Calculated properties

non-crystalline Se0.7Sb0.24Ge0.06 by r²SCAN+rVV10 (remark: a learned potential made the glass) => S_vib(300 K) 5.29 k_B per atom, phonon zero-point energy 23.5 meV atom⁻¹
non-crystalline Se0.65Te0.28As0.07 by r²SCAN+rVV10 (remark: a learned potential made the glass) => S_vib(300 K) 5.57 k_B per atom, phonon zero-point energy 21.7 meV atom⁻¹
non-crystalline Se0.56Ge0.27Te0.17 by r²SCAN+rVV10 (remark: a learned potential made the glass) => S_vib(300 K) 5.04 k_B per atom, phonon zero-point energy 26.6 meV atom⁻¹
non-crystalline Hf0.54Sc0.46Ox by r²SCAN+rVV10 (remark: a learned potential made the glass) => S_vib(300 K) 2.30 k_B per atom, phonon zero-point energy 68.1 meV atom⁻¹
amorphous Fe62B26Mo12 by DFT-r2SCAN (remark: a learned potential made the glass) => S_vib(300 K) 2.86 k_B per atom, phonon zero-point energy 52.6 meV atom⁻¹
a-Mo0.79W0.21 by DFT-r2SCAN (remark: a learned potential made the glass; some cells are partly ordered) => S_vib(300 K) 4.14 k_B per atom, phonon zero-point energy 29.8 meV atom⁻¹
non-crystalline Ta0.66Nb0.18Zr0.11La0.05Ox by r²SCAN+rVV10 (remark: a learned potential made the glass) => S_vib(300 K) 2.43 k_B per atom, phonon zero-point energy 70.9 meV atom⁻¹
non-crystalline aluminum hafnium silicon zirconium oxynitride (Al0.35Hf0.24Si0.24Zr0.17O1.589N0.157) by r²SCAN+rVV10 (remark: a learned potential made the glass) => S_vib(300 K) 1.94 k_B per atom, phonon zero-point energy 84.7 meV atom⁻¹
non-crystalline zinc indium gallium oxide (In/(Zn+In+Ga) = 0.3, Ga/(Zn+In+Ga) = 0.05) by r²SCAN+rVV10 (remark: a learned potential made the glass) => S_vib(300 K) 2.79 k_B per atom, phonon zero-point energy 58.6 meV atom⁻¹
non-crystalline Si0.55K0.3P0.15Ox by r²SCAN+rVV10 (remark: a learned potential made the glass) => S_vib(300 K) 2.19 k_B per atom, phonon zero-point energy 92.9 meV atom⁻¹
non-crystalline silicon-nitrogen (45 at.% Si and 55 at.% N, 2.8 g/cm3) by r²SCAN+rVV10 (remark: a learned potential made the glass) => S_vib(300 K) 1.25 k_B per atom, phonon zero-point energy 105 meV atom⁻¹
non-crystalline Si0.68Zn0.32Ox by r²SCAN+rVV10 (remark: a learned potential made the glass) => S_vib(300 K) 2.01 k_B per atom, phonon zero-point energy 93.3 meV atom⁻¹